First-principles data

| crystal | space group | functional | result |
|---|---|---|---|
| Sb2Te2Se | #160 | r²SCAN+rVV10 | mean onsite force constant of the antimony atoms 68 N/m; mean onsite force constant of the tellurium atoms 71 N/m; mean onsite force constant of the selenium atoms 53 N/m |
| Ag2CuMnO4 | #10 | r²SCAN+U | mean onsite force constant of the silver atoms 136 N/m; mean onsite force constant of the copper atoms 202 N/m; mean onsite force constant of the manganese atoms 416 N/m; mean onsite force constant of the oxygen atoms 212 N/m |